DFT (LDA) predicts that Ba$_{3}$SrMg$_{2}$As$_{4}$ (space group Cm) has a mean atomic volume of 30.0 Å^3/atom.

DFT-PBEsol predicts that BaAu$_{2}$BAs (space group I4mm) has a mean atomic volume of 22.9 Å^3/atom.